Within r2SCAN+rVV10, Na₆Si₂Se₇ (#15) is found to have an average electron effective mass of 0.31 m_e.

CaSn₂Br₆ (#12) was studied in r2SCAN+rVV10, where its C46 equals 7.7 GPa.

Within r2SCAN+rVV10, YInSe₂ (#166) is found to have a mean atomic volume of 28.0 Å3/atom.

Within DFT (r2SCAN), CuAsTe (#62) (remark: without LO-TO splitting) is found to have a top zone-centre optical mode of 245 cm-1.

Within DFT (r2SCAN), Mg2AuRh (P4/mmm) is found to have a ΔHf of -0.58 eV/atom.

Within r2SCAN with spin–orbit coupling, electrons in NdVO4 (I41/amd) is found to have a thermoelectric power (TEP) at 900 K with doping of 1e+18 per cubic centimetre of -653 μV K⁻¹, a thermoelectric power (TEP) at 900 K with doping of 1e+19 per cubic centimetre of -455 μV K⁻¹, a thermoelectric power (TEP) at 900 K with doping of 1e+20 per cubic centimetre of -262 μV K⁻¹ and a thermoelectric power (TEP) at 900 K with doping of 1e+21 per cubic centimetre of -98 μV K⁻¹.

Within DFT (r2SCAN), LaPtSi (#198) is found to have a C11 of 140 GPa, a C12 of 99.5 GPa and a C44 of 35.7 GPa.

Within hybrid DFT (HSE06), CsMnBr3 (Pm-3m) is found to have a net spin moment of 0.00 Bohr magnetons per atom.

1T'-TaTe₂ (#12) was studied in r2SCAN+D4, where its net spin moment equals 0.00 Bohr magnetons per atom.

VSi2 (Cmcm) was studied in DFT (r2SCAN), where its maximum local moment m_max equals 0.73 μ_B, its volume magnetization μ0M equals 0.00 T, its absolute value of the spin polarization at EF equals 0.00 % and its min(E_non-FM) − EFM equals -19 meV per magnetic atom.

Within DFT (PBEsol), Sn₅Si₃Ge₂ (#8) is found to have a mean atomic volume of 27.4 Å3/atom.

Within r2SCAN+U shifted to the HSE06 gap, CuNiFeF₆ (#102) is found to have a long-wavelength refractive index of 2.05, an optical permittivity ε_opt of 4.20, a real refractive index (589 nm) of 0.96, a long-wavelength refractive-index anisotropy of 0.215, a Δn at 589 nm of 0.312 and a direct absorption onset at α = 1 μm⁻¹ of 1.29 eV.

Within DFT (r2SCAN), CaIrPt (#74) is found to have a total ms (with SOC) of 0.00 μB per formula unit.

Within DFT (r2SCAN), Nb₅Si₃ (#140) is found to have a CIELAB lightness L* of 76, a CIELAB red-green coordinate a* of 3, a CIELAB yellow-blue coordinate b* of 3 and a chroma (C*ab) of 4.

Within BEEF-vdW, MoCu₃ (#59) is found to have a mean atomic volume of 13.2 Å3/atom.

La₂Mg₄CoRh (#38) was studied in r2SCAN with spin–orbit coupling, where its m_orb(Co) for M ∥ b equals 0.076 μ_B and its Co orbital moment for magnetization along the a axis equals 0.075 μ_B.